| crystal | space group | theory | result |
|---|---|---|---|
| RhPt4 | R-3m | r2SCAN meta-GGA | EFG tensor eigenvalue V_zz for Rh 1.17 ×10²¹ V/m²; electric field gradient asymmetry η at the rhodium nucleus 0.00 |
| Mg2NiRhSb2 | Ibam | r2SCAN meta-GGA | EFG tensor eigenvalue V_zz for Mg -0.67 ×10²¹ V/m²; electric field gradient asymmetry η at the magnesium nucleus 0.21; size of the Mg NMR quadrupolar coupling C_Q 3.24 MHz; highest ν_NQR(Mg) 0.965 MHz; EFG tensor eigenvalue V_zz for Ni 2.31 ×10²¹ V/m²; electric field gradient asymmetry η at the nickel nucleus 0.52 |
| LiPbScO4 | Imma | r2SCAN meta-GGA | EFG tensor eigenvalue V_zz for Li 0.011 ×10²¹ V/m²; electric field gradient asymmetry η at the lithium nucleus 0.67; size of the Li NMR quadrupolar coupling C_Q 0.011 MHz; highest ν_NQR(Li) 0.006 MHz; EFG tensor eigenvalue V_zz for Pb -14.8 ×10²¹ V/m²; electric field gradient asymmetry η at the lead nucleus 0.54 |
| K3(CO3)F | R-3c | r2SCAN meta-GGA | EFG tensor eigenvalue V_zz for O -12.5 ×10²¹ V/m²; electric field gradient asymmetry η at the oxygen nucleus 0.95; size of the O NMR quadrupolar coupling C_Q 7.76 MHz; highest ν_NQR(O) 2.07 MHz; EFG tensor eigenvalue V_zz for F 0.60 ×10²¹ V/m²; electric field gradient asymmetry η at the fluorine nucleus 0.00 |
| ordered HfSb0.5As0.5 | R3m | r2SCAN meta-GGA | EFG tensor eigenvalue V_zz for Sb -0.40 ×10²¹ V/m²; electric field gradient asymmetry η at the antimony nucleus 0.00; size of the Sb NMR quadrupolar coupling C_Q 5.30 MHz; highest ν_NQR(Sb) 1.59 MHz; EFG tensor eigenvalue V_zz for As 1.77 ×10²¹ V/m²; electric field gradient asymmetry η at the arsenic nucleus 0.00 |
| Rb2Mn3O4 | C2/c | r2SCAN+U | EFG tensor eigenvalue V_zz for Rb -6.09 ×10²¹ V/m²; electric field gradient asymmetry η at the rubidium nucleus 0.60; size of the Rb NMR quadrupolar coupling C_Q 19.7 MHz; highest ν_NQR(Rb) 10.4 MHz |
| Hf2Zr3N4 | P-3m1 | r2SCAN meta-GGA | EFG tensor eigenvalue V_zz for Hf 1.42 ×10²¹ V/m²; electric field gradient asymmetry η at the hafnium nucleus 0.00; size of the Hf NMR quadrupolar coupling C_Q 116 MHz; highest ν_NQR(Hf) 24.8 MHz |
| C28H24Cu2N6O12 | P-1 | r2SCAN+rVV10 | EFG tensor eigenvalue V_zz for Cu -11.2 ×10²¹ V/m²; electric field gradient asymmetry η at the copper nucleus 0.07; size of the Cu NMR quadrupolar coupling C_Q 59.5 MHz; highest ν_NQR(Cu) 29.8 MHz |